{"compound": "hexagonal CdS(10-10)/monoclinic GeS2(001) interface", "method": "r2SCAN+rVV10 with HSE06 band edges", "VBO (CdS − GeS2) [eV]": 0.811, "CBO (CdS − GeS2) [eV]": -0.456}
{"compound": "monoclinic InNbO4(010)/tetragonal MnF2(100) interface", "method": "r2SCAN+rVV10 with HSE06 band edges", "VBO (InNbO4 − MnF2) [eV]": -0.990, "CBO (InNbO4 − MnF2) [eV]": -0.938}
{"compound": "trigonal MgO2H2(0001)/TiO2(101) [P42/mnm] interface", "method": "r2SCAN+rVV10 with HSE06 band edges", "VBO (MgO2H2 − TiO2) [eV]": 1.75, "CBO (MgO2H2 − TiO2) [eV]": 4.92}
{"compound": "I-42d CdSiAs2(110) on P-4m2 AlGaAs2(100) [zincblende (110)]", "method": "HSE06 hybrid DFT", "remark": "not checked against measurements", "VBO (CdSiAs2 − AlGaAs2) [eV]": 0.06, "CBO (CdSiAs2 − AlGaAs2) [eV]": -0.24}
{"compound": "F-43m LiZnP(110) on R-3m RbYS2(10-14)", "method": "r2SCAN+rVV10 with HSE06 band edges", "VBO (LiZnP − RbYS2) [eV]": 1.50, "CBO (LiZnP − RbYS2) [eV]": 0.129}
{"compound": "P63/mmc BN(0001) on C2/m In2Ge2O7(010)", "method": "r2SCAN+rVV10 with HSE06 band edges", "VBO (BN − In2Ge2O7) [eV]": 0.890, "CBO (BN − In2Ge2O7) [eV]": 2.53}
{"compound": "Fm-3m CaS(100) on F-43m InP(110)", "method": "r2SCAN+rVV10 with HSE06 band edges", "VBO (CaS − InP) [eV]": -1.30, "CBO (CaS − InP) [eV]": 0.712}
{"compound": "tetragonal AlGaAs2(100) [zincblende (110)]/monoclinic ZrMo2O8(001) interface", "method": "r2SCAN+rVV10 with HSE06 band edges", "VBO (AlGaAs2 − ZrMo2O8) [eV]": 3.84, "CBO (AlGaAs2 − ZrMo2O8) [eV]": 1.26}
{"compound": "cubic RbI(110)/cubic GeTe(110) interface", "method": "r2SCAN+rVV10 with HSE06 band edges", "VBO (RbI − GeTe) [eV]": -2.09, "CBO (RbI − GeTe) [eV]": 2.24}
{"compound": "orthorhombic OsAs2(101)/tetragonal AuI(001) interface", "method": "r2SCAN+rVV10 with HSE06 band edges", "VBO (OsAs2 − AuI) [eV]": 0.43, "CBO (OsAs2 − AuI) [eV]": -0.42}
{"compound": "tetragonal Ga2AsP(100) [zincblende (110)]/cubic Si(110) interface", "method": "HSE06 hybrid DFT", "remark": "not checked against measurements", "VBO (Ga2AsP − Si) [eV]": -0.08, "CBO (Ga2AsP − Si) [eV]": 0.55}
{"compound": "trigonal BeF2(10-10)/rhombohedral AlF3(01-12) interface", "method": "r2SCAN+rVV10 with HSE06 band edges", "VBO (BeF2 − AlF3) [eV]": 0.08, "CBO (BeF2 − AlF3) [eV]": 0.40}
{"compound": "orthorhombic TiP2S6(100)/hexagonal ZnO(11-20) interface", "method": "r2SCAN+rVV10 with HSE06 band edges", "VBO (TiP2S6 − ZnO) [eV]": 0.443, "CBO (TiP2S6 − ZnO) [eV]": 0.247}
{"compound": "cubic GaAs(110)/tetragonal CdSiAs2(110) interface", "method": "r2SCAN+rVV10 with dielectric-dependent hybrid r2SCAN band edges", "remark": "not checked against measurements", "VBO (GaAs − CdSiAs2) [eV]": 0.19, "CBO (GaAs − CdSiAs2) [eV]": 0.00}
{"compound": "orthorhombic NdBO3(011)/monoclinic ScAl3N4(010) [wurtzite (11-20)] interface", "method": "r2SCAN+rVV10 with HSE06 band edges", "remark": "4f levels left out", "VBO (NdBO3 − ScAl3N4) [eV]": -1.12, "CBO (NdBO3 − ScAl3N4) [eV]": 0.27}
{"compound": "orthorhombic CaSnO3(001)/cubic Si(100) interface, lattice match 4", "method": "r2SCAN+rVV10 with HSE06 band edges", "VBO (CaSnO3 − Si) [eV]": -3.39, "CBO (CaSnO3 − Si) [eV]": -0.295}
{"compound": "P212121 Ag2GeO3(010) on R-3 CaMgC2O6(10-11)", "method": "r2SCAN+rVV10 with HSE06 band edges", "VBO (Ag2GeO3 − CaMgC2O6) [eV]": 1.33, "CBO (Ag2GeO3 − CaMgC2O6) [eV]": -4.63}
{"compound": "trigonal Rb2PtC2(10-10)/hexagonal ZnO(11-20) interface", "method": "r2SCAN+rVV10 with HSE06 band edges", "VBO (Rb2PtC2 − ZnO) [eV]": 2.03, "CBO (Rb2PtC2 − ZnO) [eV]": 1.00}
{"compound": "cubic La2Zr2O7(110)/cubic GaN(110) interface", "method": "r2SCAN+rVV10 with HSE06 band edges", "VBO (La2Zr2O7 − GaN) [eV]": -1.26, "CBO (La2Zr2O7 − GaN) [eV]": 1.29}
{"compound": "TiO2(100) [P42/mnm]/rhombohedral BiAlO3(11-20) interface", "method": "r2SCAN+rVV10 with HSE06 band edges", "VBO (TiO2 − BiAlO3) [eV]": -0.12}
{"compound": "cubic Li2O(111)/tetragonal SrCu2O2(100) interface", "method": "r2SCAN+rVV10 with HSE06 band edges", "VBO (Li2O − SrCu2O2) [eV]": -0.869, "CBO (Li2O − SrCu2O2) [eV]": 2.70}
{"compound": "tetragonal FeF2(101)/orthorhombic BaSiO3(001) interface", "method": "r2SCAN+rVV10 with HSE06 band edges", "VBO (FeF2 − BaSiO3) [eV]": 2.68, "CBO (FeF2 − BaSiO3) [eV]": -0.0727}
{"compound": "cubic SiGe(110)/rhombohedral RbTbS2(0001) interface", "method": "r2SCAN+rVV10 with HSE06 band edges", "remark": "4f levels left out", "VBO (SiGe − RbTbS2) [eV]": 0.16, "CBO (SiGe − RbTbS2) [eV]": -1.96}
{"compound": "Fm-3m NaF(100) on R-3m CdCl2(0001)", "method": "r2SCAN+rVV10 with HSE06 band edges", "VBO (NaF − CdCl2) [eV]": 0.125, "CBO (NaF − CdCl2) [eV]": 4.10}